Formula	Symmetry	System	Method	Result
GaAlO3	Pna21, orthorhombic	-	DFT (r2SCAN)	E_f -2.7 eV/atom
V8Al	I4/mmm	-	DFT (r2SCAN)	V/N 14 Å³/atom
LuWO4	P2/c, monoclinic	-	r²SCAN+U	V/N 12 Å³/atom
LaZn3Ga	I4mm	-	DFT (r2SCAN)	mass density 6.93 g cm⁻³; decomposition energy (negative if stable) -9 meV atom⁻¹; cohesion energy 2.73 eV/atom; DOS at the Fermi level 0.37 per eV per atom
Nd5Ir3	P4/ncc, tetragonal	-	DFT (r2SCAN)	Nd 5d orbital occupancy per atom 2.2; band center ε_5d − E_F of occupied Nd states -2.32 eV; Ir 5d orbital occupancy per atom 8.1; band center ε_5d − E_F of occupied Ir states -2.52 eV
kesterite Cu2BeSnSe4	-	-	hybrid DFT (HSE06)	calculated band gap 1.2 eV
RuIrGe2	Pmc21, orthorhombic	-	DFT (r2SCAN)	worst-axis ρ_0λ 37.2 ×10⁻¹⁶ Ω m²
BiScS3	P21/m, monoclinic	Sn_Bi, in the growth regime where the defect forms most readily	r²SCAN+rVV10 with HSE06 band edges	formation energy with the Fermi level at midgap 0.50 eV